compound; space group; theory; remark; result
PtSe2 on CdPSe3; -; r2SCAN+rVV10; -; "interfacial binding energy (Eb) 13.6 meV/Å^2; d_interlayer 3.50 Å; potential step due to the interface dipole 0.103 eV"
Y2MoFe3; #166; DFT-r2SCAN; -; volume per atom 17.4 A^3/atom
BaRh2(SeO3)4; #13; DFT-r2SCAN; -; K0 62 GPa
TlSr4O5; #87; r2SCAN+rVV10; -; "theoretical density 6.27 g/cc; ΔE vs. competing phases 39 meV per atom; E_coh 5.01 eV atom⁻¹; total density of states (TDOS) at EF 0.12 per eV per atom"
LaMn3Cr4O12; Im-3; DFT-r2SCAN; -; "highest Γ-point phonon frequency without LO–TO splitting 653 cm-1; ratio of strongest-line to total infrared intensity (I_max/I_tot) 69 %; integrated intensity of the strongest infrared band 12381 km/mol per formula unit; summed intensity of all IR-active modes per unit volume 88.63 km/mol per Å³; frequency of the most intense IR-active mode 531 cm-1"
SrRuIrB2; #119; DFT-r2SCAN; metallic, and in good metals electrons carry most of the heat; "B/G 1.75; compressional wave velocity 4.73 km s⁻¹; sound velocity vT (shear mode) 2.69 km s⁻¹; average acoustic velocity 3.00 km s⁻¹; ΘD 349 K; κ_min 0.86 W m⁻¹ K⁻¹"
Sn3Ge3S2Te4; #8; DFT-HSE06; doubtful: it includes the strain energy of another functional's geometry; formation energy per atom -0.14 eV atom⁻¹
Pd2Pt7CuSb2; #65; DFT-r2SCAN; -; "mean Bader charge on palladium atoms -0.13 e; mean Bader charge on platinum atoms -0.28 e; mean Bader charge on copper atoms 0.47 e; mean Bader charge on antimony atoms 0.89 e"